Formula; Symmetry; Method; Result
monoclinic Sr4TeSe3; P2/c; r²SCAN+rVV10; "average second-order on-site IFC of Sr atoms 73 N/m; average second-order on-site IFC of Te atoms 83 N/m; average second-order on-site IFC of Se atoms 70 N/m"
monoclinic Sn3Cs2Sb2S10; P21/c; r²SCAN+rVV10; "average second-order on-site IFC of Cs atoms 30 N/m; average second-order on-site IFC of Sn atoms 201 N/m; average second-order on-site IFC of Sb atoms 157 N/m; average second-order on-site IFC of S atoms 114 N/m"
orthorhombic NbGd3O7; Pnma; r2SCAN; "average second-order on-site IFC of Gd atoms 204 N/m; average second-order on-site IFC of Nb atoms 484 N/m; average second-order on-site IFC of O atoms 180 N/m"
Hf2Mn; Fd-3m; r2SCAN; "average second-order on-site IFC of Hf atoms 133 N/m; average second-order on-site IFC of Mn atoms 117 N/m"